First-principles data

Zn₂GaO₂N (P6₃mc) by r2SCAN+rVV10 => unit cell volume 138.5 Å³, number of atoms in the cell 12
Mg₂TiS₄ (Cmm2) by DFT-HSE06 => volume of the conventional unit cell (Z = 2) 270.8 Å³, volume per atom 19.34 Å³
ytterbium (Yb) (Fm3̄m) by rVV10 => cell volume 133.2 Å³, number of atoms in the cell 4
AlB₂N₃ (P6₃mc) by DFT-PBEsol => unit cell volume (Z = 2) 88.67 Å³
AuIBr₂Cl₂ (P1̄) by rev-vdW-DF2 => unit cell volume (6 atoms) 180.8 Å³
TiTe2 (Fd-3m) by DFT-PBEsol => unit-cell volume 1260 Å³, number of atoms in the cell 48
Cd₂Be₂SeTe₃ (P3m1) by DFT-HSE06 => volume of the conventional unit cell 216.3 Å³, number of formula units Z 1
BaAg₂SiTe₃Se (Cmm2) by DFT-r2SCAN => volume of the unit cell (32 atoms) 988.9 Å³, volume per atom 30.90 Å³
AcAg₂BS₄ (I4̄2m) by DFT-PBE => volume of the unit cell (16 atoms) 325.6 Å³
LiAu2PbSn2 (R3m) by DFT-r2SCAN => volume of the conventional unit cell (hexagonal axes, 18 atoms) 433.4 Å³
SiC (Pbca) by DFT-PBE => unit cell volume (Z = 8) 175.4 Å³
AgCu₂Al₃ (P2/m) by DFT-r2SCAN => unit-cell volume 85.56 Å³, number of atoms in the cell 6, volume per atom 14.26 Å³
FeSi-type RuSi (P213) by DFT-r2SCAN => volume of the conventional unit cell (Z = 4) 104.1 Å³
Cs3K2AgSb2 (R-3m) by PET-OMAD-S (machine-learned potential) => unit cell volume (hexagonal axes) 958.6 Å³, number of atoms in the cell 24
Au₂Cu₂InSb (I4mm) by DFT-PBEsol => volume of the unit cell 212.9 Å³, number of formula units Z 2, volume per atom 17.74 Å³
HfFePt2 (P4/mmm) by DFT-HSE06 => unit cell volume (4 atoms) 63.12 Å³, volume per atom 15.78 Å³
delta′-NbN (P63/mmc) by DFT-PBE => unit cell volume 43.74 Å³, number of formula units Z 2
Ir2Cu3 (C2/m) by DFT (LDA) => unit-cell volume (Z = 2) 123.7 Å³
Cs5AuP2 (R-3m) by r2SCAN+rVV10 => unit cell volume (hexagonal axes) 883.2 Å³, number of formula units Z 3
lanthanum niobate (LaNbO₄) (Cmc2₁) by r2SCAN+rVV10 => cell volume V 324.2 Å³, number of atoms in the cell 24
AgS4Br (I41/a) by PET-OMat-S (machine-learned potential) (remark: doubtful: it relaxed to a cell whose proportions differ from the given one's by over 8%) => unit cell volume 646.4 Å³, number of atoms in the cell 24
Li₃MoSe₃F₃ (R3) by DFT-r2SCAN => cell volume (hexagonal axes, 30 atoms) 502.6 Å³
ScMg₃P₃ (R3m) by DFT-HSE06 => conventional cell volume (hexagonal axes) 482.8 Å³, number of formula units Z 3, volume per atom 22.99 Å³
WCo₃ (P6̄m2) by rVV10 => cell volume 50.57 Å³, number of atoms in the cell 4
Ca₃Ag₂Si (P4/mmm) by AM05 => unit-cell volume (6 atoms) 140.1 Å³
ZrC₁₂ (Fm3̄m) by SevenNet-0 (machine-learned potential) => volume of the conventional unit cell (52 atoms) 291.5 Å³, volume per atom 5.606 Å³
TiOF (P4/mmm) by DFT-r2SCAN => volume of the conventional unit cell (Z = 1) 32.22 Å³
SnGeTe2 (R3m) by r2SCAN+rVV10 => unit cell volume (hexagonal axes, 12 atoms) 355.8 Å³, volume per atom 29.65 Å³
hafnium germanate (HfGeO₄) (P4̄m2) by MACE-MPA-0+D3(BJ) (machine-learned potential) => volume of the conventional unit cell (6 atoms) 63.26 Å³, volume per atom 10.54 Å³
TiSnO₄ (Cmmm) by r2SCAN+D3(BJ)-ATM => volume of the unit cell 134.4 Å³, number of atoms in the cell 12
Ru₇Ir₃ (P3m1) by DFT-PBEsol => volume of the unit cell 135.4 Å³, number of formula units Z 1, volume per atom 13.54 Å³
AuInSb (Amm2) by DFT-PBEsol => cell volume V 589.0 Å³, number of atoms in the cell 24